Computed values

r2SCAN+DMFT at 600 K with a fixed double counting, paramagnetic, with an assumed rate for phonons predicts that DyFe2B2 (I4/mmm) (remark: with mostly assumed scattering) has a DMFT thermopower in the paramagnetic state at 600 K of -15 μV/K.